First-principles data

Task: estimate the HSE06 result for Sr2CaHf2Ta2O12 in P1 (temperature: 300).
Answer: phonon thermal conductivity κph at 300 K in the best heat-conducting direction, calculated with HSE06 2.74 W/mK, isotopically pure mean κL at 300 K (HSE06, BTE) 2.48 W/mK, relative weight of the four-phonon channel in the scattering of phonons that carry heat, from HSE06-based Boltzmann transport at 300 K 17.3 %, κ-weighted median phonon MFP (HSE06, BTE, 300 K) 8.3 nm, lattice thermal conductivity along the a axis at 300 K from the Boltzmann transport equation with HSE06 2.66 W/mK and lattice thermal conductivity κb at 300 K from HSE06 BTE calculations 2.11 W/mK